DFT results

At the DFT-r2SCAN level, Pu3NiCs2O12 [R-3m, no. 166] shows a conventional cell volume (hexagonal axes, Z = 3) of 910.4 Å³.
According to DFT-PBE, Sn2Cd2S3Te [Pmmm, no. 47] has a conventional cell volume of 198.5 Å³ and a number of formula units Z of 1.
At the MS1 level, SnSrCu2Se4 [I-42m, no. 121] (remark: doubtful: it relaxed to a cell whose proportions differ from the given one's by over 8%) shows a conventional cell volume of 417.5 Å³, a number of formula units Z of 2 and a volume per atom of 26.09 Å³.
At the DFT-PBEsol level, GaRh4Y2B3C2 [Amm2, no. 38] shows a conventional cell volume (Z = 2) of 315.9 Å³.
According to PET-MAD-S 1.6 (machine-learned potential), In2Ge2Ga2Te3Se3 [Amm2, no. 38] has a conventional cell volume of 614.0 Å³ and a number of formula units Z of 2.
According to DFT-PBEsol, SnCdLi2 [P-6m2, no. 187] has a conventional cell volume (4 atoms) of 81.90 Å³.
At the DFT-r2SCAN level, InScRb2Se4 [R-3m, no. 166] shows a conventional cell volume (hexagonal axes) of 678.0 Å³, a number of atoms in the cell of 24 and a volume per atom of 28.25 Å³.
At the r2SCAN+rVV10 level, ordered Hf0.5Zr0.5O2 [P-4m2, no. 115] shows a conventional cell volume (6 atoms) of 66.54 Å³.
At the DFT-PBE level, chalcopyrite copper gallium diselenide [I-42d, no. 122] shows a conventional cell volume of 362.3 Å³ and a number of formula units Z of 4.
At the MACE-MPA-0 (machine-learned potential) level, Na2ZrTeO6 [R-3] shows a conventional cell volume (hexagonal axes, Z = 3) of 375.8 Å³.
At the BEEF-vdW level, double perovskite barium calcium tungstate [Fm-3m, no. 225] shows a conventional cell volume of 614.4 Å³ and a number of formula units Z of 4.
At the vdW-DF2 level, Co4MoNb [F-43m, no. 216] shows a conventional cell volume of 314.8 Å³ and a number of formula units Z of 4.
According to DFT (LDA), zinc-blende InP [F-43m] has a conventional cell volume of 196.4 Å³, a number of formula units Z of 4 and a volume per atom of 24.56 Å³.
At the DFT-r2SCAN level, Th5Zn2As2N6 [R-3m, no. 166] shows a conventional cell volume (hexagonal axes) of 835.6 Å³, a number of atoms in the cell of 45 and a volume per atom of 18.57 Å³.
According to DFT-r2SCAN, Hf3Y2La2 [Amm2, no. 38] has a conventional cell volume (Z = 4) of 802.4 Å³ and a volume per atom of 28.66 Å³.
According to r2SCAN+D4, Zn2Cd4SeS3Te2 [C2, no. 5] has a conventional cell volume of 637.5 Å³ and a number of atoms in the cell of 24.
According to DFT-HSE06, BiScCa2O6 [Fm-3m, no. 225] has a conventional cell volume (40 atoms) of 541.5 Å³ and a volume per atom of 13.54 Å³.
At the MACE-MPA-0 (machine-learned potential) level, Mo2NbHfN4 [P-3m1, no. 164] shows a conventional cell volume (Z = 2) of 171.7 Å³.
At the r2SCAN+U level, CdMn7O12 [Im-3] shows a conventional cell volume (40 atoms) of 402.8 Å³.
At the DFT-r2SCAN level, Ir2Ru3Ca2B4 [Fmmm, no. 69] shows a conventional cell volume (Z = 4) of 607.6 Å³ and a volume per atom of 13.81 Å³.
According to r2SCAN+U, rubidium manganese bromide (RbMnBr3) [Cmcm, no. 63] has a conventional cell volume (20 atoms) of 604.2 Å³ and a volume per atom of 30.21 Å³.
At the DFT-r2SCAN level, Re2EuSi2 [I4/mmm, no. 139] shows a conventional cell volume of 176.1 Å³ and a number of atoms in the cell of 10.
According to SevenNet-l3i5 (machine-learned potential), Au6Ag [P4/mmm] has a conventional cell volume (7 atoms) of 137.4 Å³.
According to DFT-r2SCAN, InCo2Y2 [P4/mbm, no. 127] (remark: doubtful: it relaxed to a cell whose proportions differ from the given one's by over 8%) has a conventional cell volume of 206.0 Å³ and a number of atoms in the cell of 10.